First-principles data

| Compound | Symmetry | Method | Remark | Result |
|---|---|---|---|---|
| Ag2SnY2 | P2/m | GAM | doubtful: it relaxed to a cell whose proportions differ from the given one's by over 8% | conventional cell volume (5 atoms) 122.8 Å³; volume per atom 24.57 Å³ |
| BInP2 | R3m | PBE | - | cell volume (hexagonal axes) 221.9 Å³; number of atoms in the cell 12 |
| HgGeSbBi | R3m | PBE | - | unit cell volume (hexagonal axes) 423.6 Å³; number of formula units Z 3 |
| Co3Si5Tm2 | C2/c | r2SCAN | - | unit cell volume 570.0 Å³; number of atoms in the cell 40; volume per atom 14.25 Å³ |
| CuNi | Pm-3m | MACE-MPA-0 (machine-learned potential) | - | unit cell volume 22.95 Å³; number of atoms in the cell 2 |
| Ti4V2C5 | C2/m | r2SCAN | - | conventional cell volume 232.8 Å³; number of formula units Z 2; volume per atom 10.58 Å³ |
| B11 AgZr | P4/nmm | PBEsol | - | cell volume V (4 atoms) 77.51 Å³ |
| Ge2Ni2Pt3Si3 | Cmmm | r2SCAN+rVV10 | - | unit-cell volume 293.3 Å³; number of formula units Z 2; volume per atom 14.66 Å³ |